First-principles data

Compound, Symmetry, Method, Remark, Volume of the conventional unit cell [Å³], Number of formula units Z, Volume per atom [Å³]
BaSrHf2O6, P4/mmm, DFT-LDA, doubtful, 137.7, 1, 13.77